First-principles data

[r2SCAN] tetragonal Ti4NiHg4 (No. 139): volume of the unit cell (18 atoms) = 338.4 Å³
[PBEsol] rhombohedral CsK2InCl6 (No. 146): cell volume V (hexagonal axes, Z = 3) = 1014 Å³
[r2SCAN] monoclinic Pd4Au2Zn3 (No. 12): unit cell volume = 268.4 Å³, number of atoms in the cell = 18, volume per atom = 14.91 Å³
[r2SCAN+D3(BJ)] orthorhombic Sn2CdO3 (No. 31): volume of the unit cell (Z = 2) = 229.9 Å³, volume per atom = 19.16 Å³
[vdW-DF-cx] brownmillerite-type Ca2Fe2O5: cell volume (Z = 4) = 437.4 Å³
[r2SCAN] hexagonal Zr5Sn4 (No. 193): conventional cell volume = 401.8 Å³, number of atoms in the cell = 18
[PBEsol] orthorhombic MgSc2V2Cd (No. 65): cell volume = 223.1 Å³, number of formula units Z = 2
[r2SCAN+D3(BJ)] cubic GaSe (No. 225): conventional cell volume (8 atoms) = 160.3 Å³
[r2SCAN] D022 NbNi3: conventional cell volume = 96.41 Å³, number of atoms in the cell = 8
[PBE] rhombohedral MgZn4SSe4 (No. 160): unit cell volume (hexagonal axes) = 703.2 Å³, number of atoms in the cell = 30
[r2SCAN] Pt2AgAu3 (Amm2): cell volume V (Z = 2) = 200.0 Å³, volume per atom = 16.67 Å³
[PET-MAD-S 1.6 (machine-learned potential)] Na4CsH5 (R-3m): unit cell volume (hexagonal axes) = 510.3 Å³, number of formula units Z = 3
[r2SCAN] monoclinic Pb3S2Te (No. 15): unit cell volume = 705.5 Å³, number of atoms in the cell = 24
[r2SCAN+D4] NbSI3 (C2): unit cell volume (20 atoms) = 733.6 Å³
[vdW-DF] tetragonal Co2Pd3Si10 (No. 139): unit cell volume (30 atoms) = 473.5 Å³
[r2SCAN] monoclinic LuTi2Se4 (No. 12): unit cell volume (Z = 2) = 314.9 Å³, volume per atom = 22.49 Å³
[HSE06] monoclinic MgHg2S3 (No. 9): unit cell volume (Z = 4) = 596.0 Å³
[LDA] cubic Pb3CdTe4 (No. 215): volume of the conventional unit cell = 341.5 Å³, number of formula units Z = 1
[r2SCAN] orthorhombic Ag2O(SeO4) (No. 58): volume of the unit cell (Z = 4) = 543.0 Å³
[r2SCAN+rVV10] rhombohedral Ta9C8S2 (No. 166): unit cell volume (hexagonal axes, Z = 3) = 698.8 Å³
[r2SCAN+rVV10] triclinic Ca4HfSi4O14·5H2O (No. 1): cell volume (38 atoms) = 386.8 Å³, volume per atom = 10.18 Å³
[r2SCAN] triclinic SrCu3SbO5 (No. 1): volume of the conventional unit cell (Z = 8) = 1058 Å³
[PBEsol] cubic Sc3FeIn (No. 221): cell volume V = 107.5 Å³, number of atoms in the cell = 5, volume per atom = 21.50 Å³
[r2SCAN+rVV10] rhombohedral La2SbP (No. 166): conventional cell volume (hexagonal axes) = 372.5 Å³, number of formula units Z = 3, volume per atom = 31.04 Å³
[r2SCAN] hexagonal GeO2 (No. 181): volume of the unit cell (9 atoms) = 147.0 Å³
[PBEsol] monoclinic Hf2PdSi2 (No. 12): cell volume V (Z = 4) = 326.2 Å³
[MS2] cubic CaF2 (No. 225): cell volume V (Z = 4) = 162.3 Å³, volume per atom = 13.52 Å³
[r2SCAN+rVV10] cubic IrPSe (No. 198): unit cell volume (12 atoms) = 196.6 Å³
[PET-OMAD-S (machine-learned potential)] tetragonal MgCd2Te3 (No. 119): conventional cell volume (12 atoms) = 407.3 Å³
[r2SCAN] Zn2CrN3 (Cmc21): cell volume V (Z = 4) = 270.7 Å³, volume per atom = 11.28 Å³
[MACE-MPA-0 (machine-learned potential)] monoclinic Pd2AuAg2In2 (No. 12): volume of the conventional unit cell (14 atoms) = 257.2 Å³
[HSE06] MnPtF6 (R-3): cell volume (hexagonal axes, 24 atoms) = 342.5 Å³, volume per atom = 14.27 Å³